Computed values

When the Ba-Pd-Cu-Sn compound Ba2PdCu3Sn4 (P-4m2, #115) is calculated with r2SCAN, the unscreened Drude plasma energy is 4.61 eV, the lowest of the three principal unscreened plasma energies is 2.51 eV, the lowest plasmon energy ħω_pl is 11.55 eV, the plasmonic figure of merit −ε′/ε″ at 633 nm is 0.78, the solar absorptance at zero transmittance is 39 % and the T_vis of a 10 nm film is 45 %.
We ran LDA on WOBr4 (I4, #79) (-2.25% (001) biaxial strain, out-of-plane dimension fixed) (remark: doubtful) and found that its hole eff. mass (directional harmonic avg.) is 0.375 m_0, its ΔE vs. the undeformed cell is 4.466 meV/atom and its average in-plane normal stress (+ tensile, − compressive) is -1.482 GPa.